{"compound": "rhombohedral Ta2CoAl3", "space_group": "R-3m, no. 166", "system": "ε_[11-20] = -0.5%, uniaxial", "method": "r²SCAN", "volume [Å³/atom]": 14}